First-principles data

PBEsol gives orthorhombic lead(II) chloride a volume of the conventional unit cell (12 atoms) of 306.0 Å³. PET-OMat-S+D3(BJ) (machine-learned potential) gives Al3PAs2 (P3m1) a volume of the conventional unit cell (6 atoms) of 131.3 Å³. r2SCAN+D3(BJ) gives In3AlSb4 (Pmm2) a volume of the conventional unit cell of 263.7 Å³ and a number of formula units Z of 1. rVV10 predicts that ZnCoSe2 (P-4m2) (remark: not the ground state) has a volume of the conventional unit cell of 86.73 Å³, a number of atoms in the cell of 4 and a volume per atom of 21.68 Å³.